Compound & Symmetry & Theory & Result \\
\hline
Cd3Sn2Se2Te3 & C2/m & HISS & unit cell volume 559.9 Å³; number of formula units Z 2; volume per atom 27.99 Å³ \\
Ag3 Hg2 In3 Se4 Te4 & P2 & HISS & unit-cell volume (16 atoms) 495.0 Å³; volume per atom 30.94 Å³ \\
W5Si3-type V$_5$Si$_3$ & - & OFR2 & unit cell volume (Z = 4) 407.4 Å³ \\
H5 Ru1 U1 & Immm & r²SCAN & cell volume V 121.8 Å³; number of formula units Z 2 \\
Ag4 C2 O1 S5 & P1 & r²SCAN & unit cell volume (Z = 1) 242.3 Å³ \\
CoNiPt2 & P-1 & EAM (force field) & unit cell volume (8 atoms) 101.9 Å³ \\
V5Pb & Cmmm & r²SCAN & conventional cell volume 178.1 Å³; number of formula units Z 2; volume per atom 14.84 Å³ \\
Ru & - & SCAN & volume of the unit cell 26.73 Å³; number of atoms in the cell 2 \\
Bi2 La2 Se1 Te1 & P4mm & r2SCAN+rVV10 & conventional cell volume 186.2 Å³; number of formula units Z 1 \\
Co1 Pd1 W1 & Cmcm & r²SCAN & unit-cell volume (12 atoms) 159.9 Å³ \\
C4 Hf5 O1 & R-3m & HISS & unit cell volume (hexagonal axes) 369.7 Å³; number of formula units Z 3 \\
Au1 Hg1 Zr2 & Fmmm & PET-OMAD-S (machine-learned potential) & unit cell volume 314.4 Å³; number of formula units Z 4 \\
CsRb2TlCl6 & R3 & r²SCAN & unit-cell volume (hexagonal axes, 30 atoms) 1125 Å³ \\
α-SnSe & Pnma & vdW-DF3-opt2 & unit cell volume 216.2 Å³; number of atoms in the cell 8; volume per atom 27.02 Å³ \\
I1 Tl1 & I4/mmm & r2SCAN+rVV10 & cell volume V 549.0 Å³; number of atoms in the cell 8; volume per atom 68.62 Å³ \\
Al1 C1 Ti2 Y1 & P4/mmm & SCAN+rVV10 & unit-cell volume 85.72 Å³; number of formula units Z 1 \\
Pt1 Ti1 & P2$_1$3 & r²SCAN & unit cell volume (Z = 4) 129.4 Å³ \\
Fe3Co6InAl2 & Immm & MACE-MPA-0 (machine-learned potential) & cell volume V (24 atoms) 293.3 Å³ \\
Cs2MgI2Br2 & Pnma & r2SCAN+rVV10 & cell volume (28 atoms) 1184 Å³ \\
FeCr2Te4 & C2/m & GGA-PBE & unit cell volume (Z = 2) 319.1 Å³ \\
Cd1 Ga3 In1 Mg1 O8 & R3m & GGA-PBEsol & unit cell volume (hexagonal axes) 486.5 Å³; number of formula units Z 3; volume per atom 11.58 Å³ \\
C4 Ga1 Li1 N4 & P-43m & HSE & cell volume V 208.9 Å³; number of atoms in the cell 10 \\
C5 Nb2 Ta2 W1 & Imm2 & GGA-PBE & cell volume 221.7 Å³; number of formula units Z 2; volume per atom 11.08 Å³ \\
Si2 Sn1 & P3m1 & PBE+rVV10L & volume of the conventional unit cell 298.5 Å³; number of formula units Z 4 \\